| formula | space group | method | result |
|---|---|---|---|
| YRh<sub>2</sub>Ga<sub>2</sub> | Fmmm | DFT-PBEsol | cell volume V 345.9 Å³; number of formula units Z 4 |
| YSc<sub>3</sub>Al<sub>4</sub>O<sub>12</sub> | Pm | DFT-HSE06 | cell volume V (Z = 1) 189.8 Å³; volume per atom 9.489 Å³ |